Calculated properties

| compound | space group | system | theory | E(0/+1) - E_VBM [eV] | E_CBM - E(0/+1) [eV] | E(-1/0) - E_VBM [eV] | E_CBM - E(-1/0) [eV] |
|---|---|---|---|---|---|---|---|
| BaS3 | P-421m | F on S's site, site 4e at 0.18 0.68 0.48 | HSE06 | 0.32 | 2.16 | 0.75 | 1.72 |